{"formula": "Sc3Cu3Bi4", "sg": "I-43d, #220", "xc": "r²SCAN", "bulk modulus divided by modulus of rigidity": 1.98, "longitudinal elastic wave velocity (vl) [km s⁻¹]": 3.79, "S-wave velocity VS [km s⁻¹]": 2.08, "Debye sound velocity vD [km s⁻¹]": 2.32, "Debye temperature TD [K]": 248, "amorphous limit of the lattice thermal conductivity [W m⁻¹ K⁻¹]": 0.57}
{"formula": "Pt6ZnGa", "sg": "P4/mmm, #123", "xc": "r²SCAN", "remark": "metallic, and in good metals electrons carry most of the heat", "bulk modulus divided by modulus of rigidity": 2.96, "longitudinal elastic wave velocity (vl) [km s⁻¹]": 4.35, "S-wave velocity VS [km s⁻¹]": 2.10, "Debye sound velocity vD [km s⁻¹]": 2.36, "Debye temperature TD [K]": 286, "amorphous limit of the lattice thermal conductivity [W m⁻¹ K⁻¹]": 0.79}
{"formula": "LaTa2Ru2", "sg": "I4/mmm, #139", "xc": "r²SCAN", "remark": "metallic, and in good metals electrons carry most of the heat", "bulk modulus divided by modulus of rigidity": 4.16, "longitudinal elastic wave velocity (vl) [km s⁻¹]": 4.12, "S-wave velocity VS [km s⁻¹]": 1.76, "Debye sound velocity vD [km s⁻¹]": 1.99, "Debye temperature TD [K]": 215, "amorphous limit of the lattice thermal conductivity [W m⁻¹ K⁻¹]": 0.56}
{"formula": "Sr2LaCu2GaO7", "sg": "Ima2, #46", "xc": "r²SCAN", "bulk modulus divided by modulus of rigidity": 2.08, "longitudinal elastic wave velocity (vl) [km s⁻¹]": 5.89, "S-wave velocity VS [km s⁻¹]": 3.19, "Debye sound velocity vD [km s⁻¹]": 3.56, "Debye temperature TD [K]": 445, "amorphous limit of the lattice thermal conductivity [W m⁻¹ K⁻¹]": 1.2}